First-principles data

| formula | symmetry | functional | largest linear electro-optic coefficient [pm/V] | maximum n³r [pm/V] | largest electro-optic n³r normalised to the permittivity along the field [pm/V] |
|---|---|---|---|---|---|
| InCuGeS4 | I-4 | DFT-r2SCAN | 5.54 | 95.3 | 10.2 |
| Cd3Mg2TeS4 | I-4m2 | r2SCAN and r2SCAN+rVV10 | 2.06 | 24.4 | 2.97 |
| SnTiO4 | Cm | DFT-r2SCAN | 8.78 | 108 | 4.58 |
| Zn3In2Te6 | R3 | r2SCAN and r2SCAN+rVV10 | 7.95 | 191 | 16.0 |